First-principles data

| crystal | symmetry | case | theory | remark | result |
|---|---|---|---|---|---|
| cobalt gold antimonide (Co3AuSb12) | R-3 | neutral Co-site vacancy (V_Co), periodic cell with 32 atoms | DFT-PBEsol | - | near-Fermi-level density of states (DOS, window half-width ≈ 0.4 eV) 0.398 states/eV per atom |
| intermetallic La3Pd4Cu4 | Immm | under uniaxial strain of +0.5% in the [100] direction | hybrid DFT (HSE06) | - | near-Fermi-level density of states (DOS, window half-width ≈ 0.4 eV) 0.360 states/eV per atom; total energy per atom referenced to zero strain 0.116 meV per atom; tension-positive uniaxial stress 0.422 GPa |
| intermetallic MgYCu2 | Fm-3m | La dopant on an Y site (La_Y), site fraction 1/8 | hybrid DFT (HSE06) | - | near-Fermi-level density of states (DOS, window half-width ≈ 0.4 eV) 0.592 states/eV per atom |
| AgAl | P21/m | neutral Ne interstitial, 32-atom cell | DFT (r2SCAN) | - | near-Fermi-level density of states (DOS, window half-width ≈ 0.4 eV) 0.221 states/eV per atom |
| UCoAl4 | P-62m | - | DFT-PBEsol | - | near-Fermi-level density of states (DOS, window half-width ≈ 0.4 eV) 1.158 states/eV per atom; spin polarisation of the electronic states near the Fermi level 44.92 %; largest on-site spin moment 1.383 μ_B |
| Fe8Au | Immm | no spin | hybrid DFT (HSE06) | doubtful: the cells may differ in a second way, such as a distortion that only some of them made, so their differences needn't come from the stated change | near-Fermi-level density of states (DOS, window half-width ≈ 0.4 eV) 0.900 states/eV per atom |
| Hf2Ta3Ge4 | P21/c | neutral Ge-on-Ta antisite (14-fold site), 36-atom cell | hybrid DFT (HSE06) | - | near-Fermi-level density of states (DOS, window half-width ≈ 0.4 eV) 0.279 states/eV per atom |
| intermetallic Pt2Al3 | P-3m1 | - | optB88-vdW | - | near-Fermi-level density of states (DOS, window half-width ≈ 0.4 eV) 0.195 states/eV per atom |